Computed values

LAK predicts that cadmium chromium selenide spinel has a unit cell volume of 1328 Å³, a number of atoms in the cell of 56 and a volume per atom of 23.72 Å³.